Calculated properties

tetragonal Al1 Mn2 Si1 (I4/mmm, tetragonal)
functional: r2SCAN
unit cell volume (Z = 2): 103.0 Å³

cubic Ca1 Lu1 Pt1 Rh1 (F4̄3m, cubic)
functional: r2SCAN
volume of the unit cell (16 atoms): 310.2 Å³
volume per atom: 19.39 Å³

RbLi2ScP2 (P-3m1)
functional: MACE-MPA-0 (machine-learned potential)
cell volume V (6 atoms): 128.4 Å³
volume per atom: 21.40 Å³

orthorhombic F1 N1 Ti1 (Imma, orthorhombic)
functional: r2SCAN+rVV10
cell volume V: 148.3 Å³
number of formula units Z: 4

monoclinic Fe3 Sb4 W1 (P2/m, monoclinic)
functional: PBEsol
unit cell volume: 142.7 Å³
number of atoms in the cell: 8

monoclinic Se3 Zr1 (P2₁/m, monoclinic)
functional: GFN1-xTB (tight binding)
remark: doubtful: it relaxed to a cell whose proportions differ from the given one's by over 8%
conventional cell volume (Z = 2): 175.8 Å³
volume per atom: 21.97 Å³

monoclinic As1 In3 P1 Sb1 (Pm, monoclinic)
functional: r2SCAN
cell volume V: 355.7 Å³
number of atoms in the cell: 12

trigonal Se8 Sn3 W1 (P3m1, trigonal)
functional: r2SCAN+rVV10
unit cell volume: 301.1 Å³
number of atoms in the cell: 12

PtIrNi2Al4 (Pmm2)
functional: PBEsol
unit cell volume: 102.8 Å³
number of formula units Z: 1

TiSiC2 (P63mc)
functional: PET-MAD-S 1.6 (machine-learned potential)
cell volume (8 atoms): 93.53 Å³
volume per atom: 11.69 Å³

tetragonal Al3 Ru4 Ti1 (I4/mmm, tetragonal)
functional: HSE06
cell volume (16 atoms): 214.5 Å³

orthorhombic Ba1 Pb2 (Pnma, orthorhombic)
functional: HISS
volume of the conventional unit cell: 929.2 Å³
number of atoms in the cell: 24

tetragonal Bi2 Ge1 Se2 Te2 (I4̄m2, tetragonal)
functional: r2SCAN
unit cell volume: 421.2 Å³
number of formula units Z: 2

triclinic Rb2 S7 Sb4 (P1̄, triclinic)
functional: HSE06+D3
unit-cell volume (Z = 2): 743.3 Å³
volume per atom: 28.59 Å³

tetragonal Bi2 Cs1 Rb1 Sr2 (P4mm, tetragonal)
functional: LAK
unit-cell volume: 306.0 Å³
number of formula units Z: 1

Hf2CoSb (P21/m)
functional: PBEsol
unit cell volume (Z = 2): 150.2 Å³
volume per atom: 18.78 Å³

hexagonal As5 Nb6 P1 (P6̄2m, hexagonal)
functional: MACE-MPA-0 (machine-learned potential)
volume of the unit cell (Z = 1): 206.0 Å³

monoclinic Co4 Mn1 Pt1 (P2/m, monoclinic)
functional: PBEsol
unit cell volume (6 atoms): 70.02 Å³
volume per atom: 11.67 Å³

rhombohedral Bi1 Na2 O6 Sb1 (R3, rhombohedral)
functional: r2SCAN
unit-cell volume (hexagonal axes, Z = 3): 408.1 Å³
volume per atom: 13.60 Å³

monoclinic Cd1 Cu2 Se3 Si1 Te1 (Cm, monoclinic)
functional: HSE06
cell volume (16 atoms): 384.9 Å³
volume per atom: 24.05 Å³

rhombohedral Cd1 In4 S1 Sb4 (R3m, rhombohedral)
functional: TM
conventional cell volume (hexagonal axes): 980.4 Å³
number of atoms in the cell: 30
volume per atom: 32.68 Å³

CsCl-type ScCu
functional: MACE-MPA-0 (machine-learned potential)
cell volume V (2 atoms): 34.68 Å³

rhombohedral P2 Pb1 Rb4 (R3̄m, rhombohedral)
functional: BEEF-vdW
volume of the unit cell (hexagonal axes, 21 atoms): 971.4 Å³

rhombohedral Ba2 N1 (R3̄m, rhombohedral)
functional: optB86b-vdW
conventional cell volume (hexagonal axes, Z = 3): 303.3 Å³